Simulation summary

Ti2IrCuSn2 (I-42d) by DFT-r2SCAN => net magnetization 0.0 μB per atom
tetragonal Sc₂PtIn₈ (P4/mmm) by DFT-r2SCAN => net magnetization 0.0 μB per atom
CeRh2Hg (Fm-3m) by DFT-PBE => net magnetization 0.0 μB per atom
spinel Na₂WO₄ by DFT-r2SCAN => net magnetization 0.0 μB per atom
LiSrI3 (P3m1) by r²SCAN+rVV10 => net magnetization 0.0 μB per atom
tetragonal TcRh₂H₂ (I4/mmm) by DFT-r2SCAN => net magnetization 0.0 μB per atom
LiDyPb2 (P4/mmm) by DFT-r2SCAN (remark: 4f moments left out) => net magnetization 0.0 μB per atom
monoclinic NaAuSO₄ (C2/c) by DFT-r2SCAN => net magnetization 0.0 μB per atom
tetragonal Ca₂MgFeSn₂ (P4/nmm) by DFT-r2SCAN => net magnetization 0.0 μB per atom
orthorhombic BaPtZn₂ (Cmcm) by DFT-r2SCAN => net magnetization 0.0 μB per atom
tetragonal YCr₄Al₈ (I4/mmm) by DFT-r2SCAN => net magnetization 0.0 μB per atom
ZrCuGeP (P4/nmm) by DFT-r2SCAN => net magnetization 0.0 μB per atom